CrNi in P4/mmm / DFT (LDA) / cell volume V 20.70 Å³ / number of atoms in the cell 2